melt-quenched amorphous Co73B27 by DFT (r2SCAN) (remark: a learned potential made the glass; this method failed its lab check) → κ_L(300 K) 0.92 W/(m·K)
BaCo2(AsO4)2 in R-3 by r2SCAN+U (remark: the magnetic order is undecided) → magnetic moment per atom 0.5 Bohr magnetons per atom
monoclinic C12H11NO3 in Pc, #7 by r2SCAN+rVV10 → principal EFG component V_zz at the N site -2.96 ×10²¹ V/m², η_Q(N) 0.41, modulus of the nitrogen nuclear quadrupole coupling e²Qq/h 1.46 MHz, N NQR frequency ν_NQR (highest line) 1.25 MHz
BaOs2O8 in C2/m by DFT (r2SCAN) → average spin moment per Os atom including induced moments 0.90 Bohr magnetons